When LaCuSi [P63/mmc] is calculated with PET-OMat-S (machine-learned potential), the volume of the conventional unit cell (Z = 2) is 128.6 Å³.

We ran DFT (r2SCAN) on YMg₅Pd₆ [No. 10] and found that its volume of the conventional unit cell (12 atoms) is 201.5 Å³ and its volume per atom is 16.79 Å³.

When TiSn2S4Se2 [Cm] is calculated with HSE06+D3, the volume of the conventional unit cell is 424.0 Å³ and the number of atoms in the cell is 18.

When La2ScSbTe6 [Cm] is calculated with r2SCAN+D3(BJ), the volume of the conventional unit cell (Z = 2) is 717.1 Å³ and the volume per atom is 35.85 Å³.

When Ag₃Sn [No. 139] is calculated with r2SCAN+rVV10, the volume of the conventional unit cell (Z = 2) is 147.9 Å³.

We ran r2SCAN+U on La₃PrFe₄O₁₂ [No. 6] and found that its volume of the conventional unit cell is 243.8 Å³ and its number of formula units Z is 1.

We ran r2SCAN+rVV10 on GeCl₄ [No. 217] and found that its volume of the conventional unit cell (Z = 2) is 333.0 Å³.

We ran PET-OMat-S (machine-learned potential) on ZrRhCoAl [No. 216] (remark: not the ground state) and found that its volume of the conventional unit cell is 240.9 Å³ and its number of formula units Z is 4.

We ran r2SCAN+rVV10 on BaCdP₂O₇ [No. 2] and found that its volume of the conventional unit cell is 293.7 Å³ and its number of formula units Z is 2.

When IrPdGe₂ [No. 4] is calculated with DFT (PBE), the volume of the conventional unit cell is 123.5 Å³, the number of formula units Z is 2 and the volume per atom is 15.43 Å³.

When In3GaAlSb5 [Cm] is calculated with DFT (PBEsol), the volume of the conventional unit cell is 643.8 Å³ and the number of atoms in the cell is 20.

We ran SevenNet-0 (machine-learned potential) on D019 MoRh3 [P63/mmc] and found that its volume of the conventional unit cell is 115.8 Å³ and its number of atoms in the cell is 8.

We ran PET-OMat-S (machine-learned potential) on ScCu₂ [No. 141] and found that its volume of the conventional unit cell (Z = 8) is 365.2 Å³.

We ran rigid-ion Morse (force field) on ilmenite-type ZnTiO₃ and found that its volume of the conventional unit cell (hexagonal axes) is 310.7 Å³, its number of atoms in the cell is 30 and its volume per atom is 10.36 Å³.

When Y₇Mn₈ScTe₈O₄₈ [No. 2] is calculated with r2SCAN+U, the volume of the conventional unit cell (72 atoms) is 887.0 Å³.

When Ca₂Fe₇O₁₁ [No. 12] is calculated with DFT (r2SCAN), the volume of the conventional unit cell (40 atoms) is 418.4 Å³.

We ran SevenNet-l3i5 (machine-learned potential) on RuAl3 [P63/mmc] and found that its volume of the conventional unit cell is 123.8 Å³, its number of atoms in the cell is 8 and its volume per atom is 15.48 Å³.

When TlFeSe₂ [No. 12] is calculated with DFT (r2SCAN), the volume of the conventional unit cell is 435.0 Å³ and the number of atoms in the cell is 16.

We ran SevenNet-l3i5 (machine-learned potential) on YBi3O4Se2 [Amm2] and found that its volume of the conventional unit cell is 377.9 Å³ and its number of atoms in the cell is 20.

We ran SevenNet-0+D3(BJ) (machine-learned potential) on low quartz (SiO₂) and found that its volume of the conventional unit cell (Z = 3) is 113.6 Å³ and its volume per atom is 12.62 Å³.

We ran DFT (PBE) on Hg₃SSeTe [No. 156] and found that its volume of the conventional unit cell (6 atoms) is 188.8 Å³.

When Ba(OH)I [No. 198] is calculated with DFT (r2SCAN), the volume of the conventional unit cell (Z = 4) is 392.2 Å³.

We ran DFT (r2SCAN) on SrHgO2 [P63/mmc] and found that its volume of the conventional unit cell (8 atoms) is 158.2 Å³.

We ran hybrid DFT (HSE06) on In₂Ga₃BSb₆ [No. 25] and found that its volume of the conventional unit cell (12 atoms) is 345.4 Å³.